Computed values

1. GaPtV [P2$_{1}$/m]: r2SCAN volume of the conventional unit cell 87.66 Å³, number of atoms in the cell 6